Computed values

When NiPtSn$_2$ (P$\bar{3}$m1, no. 164) is calculated with LDA, the unit cell volume (Z = 1) is 71.94 Å³.
When NiTeO$_4$ (P2$_1$/c, no. 14) is calculated with PBE0, the unit cell volume (Z = 2) is 131.3 Å³ and the volume per atom is 10.94 Å³.
When WPtCu (P4/nmm, no. 129) is calculated with MACE-MPA-0 (machine-learned potential), the unit cell volume (6 atoms) is 88.26 Å³.
When ordered Cs$_{0.5}$K$_{0.5}$Br (R$\bar{3}$m, no. 166) is calculated with PET-OMat-S (machine-learned potential), the unit cell volume (hexagonal axes, 12 atoms) is 526.4 Å³.